DFT results

Formula & Space group & Method & Electron λ_mfp (300 K, r2SCAN, any SOC correction applied) [nm] & Phonon-limited electrical resistivity at 300 K [micro-ohm cm] & experimental value \\
\hline
FeB-type zirconium monogermanide & - & phonons alone in r²SCAN, at 300 K & 17.0 & 27.09 & resistivity 61.8 μΩ cm (298 K) \\
Ca2RuGe2 & C2/m & phonons alone in r²SCAN, at 300 K & 4.3 & 62.39 & - \\